NiPPu [P6₃/mmc]
functional: DFT (r2SCAN)
net moment: 1.68 μB per atom

Ta2MnPd9 [I4/mmm]
functional: r²SCAN+rVV10
remark: not the ground state
net moment: 0.42 μB per atom

La₂O₅ [C2/c]
functional: DFT (r2SCAN)
net moment: 0.00 μB per atom

CaMgF4 [Cmc21]
functional: DFT (r2SCAN)
net moment: 0.00 μB per atom